formula; symmetry; method; remark; result
Hg2Cd2ZnSe5; I-4m2; r²SCAN; -; "unit cell volume 555.2 Å³; number of formula units Z 2"
TiSiO4; Pmc21; r²SCAN; -; "volume of the conventional unit cell 159.6 Å³; number of atoms in the cell 12"
Li2CuGe; F-43m; MACE-MPA-0 (machine-learned potential); -; "unit cell volume 214.3 Å³; number of atoms in the cell 16"
ordered TiPdAgIn0.5Al0.5; P-4m2; r²SCAN; -; unit cell volume (8 atoms) 131.0 Å³
Ta5Ni; P2/m; GGA-PBEsol; -; unit cell volume (6 atoms) 98.76 Å³
VMoB2; Amm2; r2SCAN+rVV10; -; "unit-cell volume (8 atoms) 76.96 Å³; volume per atom 9.620 Å³"
HfTiNbCu; P4mm; HSE; -; "unit cell volume 69.37 Å³; number of atoms in the cell 4"
Ca2MgO3; Immm; r²SCAN; -; "unit cell volume (Z = 2) 148.2 Å³; volume per atom 12.35 Å³"
HfW2O6; Pbcn; r²SCAN; -; "conventional cell volume (36 atoms) 410.4 Å³; volume per atom 11.40 Å³"
PdGa2Br8; C2/m; r2SCAN+rVV10; -; "unit cell volume 681.8 Å³; number of atoms in the cell 22"
NiAs2O6; P-31m; r2SCAN+U; -; "volume of the unit cell 87.84 Å³; number of formula units Z 1"
CuGaSiSe4; I-4; OFR2; -; unit cell volume (14 atoms) 316.8 Å³
Cu3Au-type LiAu3; -; r²SCAN; -; cell volume (4 atoms) 65.16 Å³
PdPt3Sn4S4; P-1; r2SCAN+rVV10; -; cell volume (Z = 2) 471.1 Å³
YMnAl4; Pmma; r²SCAN; -; "cell volume (Z = 2) 211.9 Å³; volume per atom 17.66 Å³"
Nb2O5; I4/mmm; MACE-MPA-0 (machine-learned potential); -; "unit-cell volume 272.3 Å³; number of atoms in the cell 14; volume per atom 19.45 Å³"
Ba4HfGe3O12; P4/mmm; GGA-PBEsol; -; "unit cell volume (20 atoms) 249.5 Å³; volume per atom 12.47 Å³"
RuAsTe; P21/c; r2SCAN+rVV10; -; volume of the unit cell (Z = 4) 236.8 Å³
InAlN2; P3m1; GGA-PBE; -; "volume of the conventional unit cell (4 atoms) 52.97 Å³; volume per atom 13.24 Å³"
Y4Pt3Ga; Pmm2; r²SCAN; -; "unit cell volume 179.9 Å³; number of atoms in the cell 8; volume per atom 22.49 Å³"
BaRu4Ge4; I4/m; r²SCAN; -; unit cell volume (Z = 2) 331.0 Å³
ZnAs2; P21/c; HSE; -; "volume of the conventional unit cell 567.6 Å³; number of formula units Z 8"
Li4InF7; F-43m; r²SCAN; -; cell volume (48 atoms) 608.6 Å³
La2AlO2; I4/mmm; DFT-LDA; -; "unit cell volume 216.4 Å³; number of atoms in the cell 10"
Pt4TeS3; I-42m; GGA-PBEsol; -; cell volume (16 atoms) 322.4 Å³
Cd3Be2SSe4; R3m; r2SCAN+rVV10+SOC; -; volume of the unit cell (hexagonal axes, 30 atoms) 689.3 Å³
VFe2; I4/mmm; revTPSS; doubtful; volume of the conventional unit cell (Z = 2) 69.36 Å³
AlNbO4; P2/c; HSE; -; "unit cell volume (12 atoms) 119.5 Å³; volume per atom 9.960 Å³"
RbNbS2; P63/mmc; r2SCAN+rVV10; -; unit-cell volume (8 atoms) 166.8 Å³
La3MgO; Pmmm; r2SCAN+rVV10; -; volume of the unit cell (Z = 1) 135.3 Å³
Sc4Se5; I4/mmm; r2SCAN+rVV10; -; unit cell volume (18 atoms) 402.1 Å³
Mn2Zn2Ta2O9; P-3c1; PBE+U; -; "unit cell volume 354.9 Å³; number of atoms in the cell 30"